{"formula": "CoPtNi5", "sg": "R3m", "case": "(11-20) surface, 3.8 Å thick layer", "xc": "DFT (r2SCAN)", "computed band-gap energy [eV]": 0.00}
{"formula": "zinc-blende BP", "sg": "F-43m", "xc": "r²SCAN+D4", "computed band-gap energy [eV]": 1.39, "experimental value": "band gap 2.0 eV (zinc blende)"}
{"formula": "HfNiPb", "sg": "F-43m", "xc": "PBEsol+DMFT", "computed band-gap energy [eV]": 0.20}
{"formula": "Ho6NiSe5", "sg": "C2/m", "xc": "DFT (r2SCAN)", "remark": "4f levels left out", "computed band-gap energy [eV]": 0.00}
{"formula": "Y3NiAlS7", "sg": "P63", "xc": "hybrid DFT (HSE06)", "computed band-gap energy [eV]": 2.92}
{"formula": "Sc6Ni2RuIr3", "sg": "C2/m", "xc": "hybrid DFT (HSE06)", "computed band-gap energy [eV]": 0.00}
{"formula": "Ir6Zn3Al2Ga", "sg": "Immm", "xc": "hybrid DFT (HSE06)", "computed band-gap energy [eV]": 0.00}
{"formula": "Ti6FeRuRh4", "sg": "I4/mmm", "xc": "hybrid DFT (HSE06)", "computed band-gap energy [eV]": 0.00}
{"formula": "wurtzite MgTe", "sg": "P63mc", "case": "on the r2SCAN+rVV10 structure", "xc": "DD-RSH-CAM with spin-orbit coupling", "computed band-gap energy [eV]": 3.79, "experimental value": "band gap 3.49 eV (β, wurtzite, direct)"}
{"formula": "RbScO2", "sg": "P63/mmc", "xc": "DD-RSH-CAM with spin-orbit coupling", "computed band-gap energy [eV]": 6.62}
{"formula": "avogadrite (KBF4)", "sg": "Pnma", "xc": "GW (G0W0@r²SCAN)", "computed band-gap energy [eV]": 13.78}
{"formula": "CaSb2O4", "sg": "P42/mbc", "xc": "hybrid DFT (HSE06)", "computed band-gap energy [eV]": 3.61}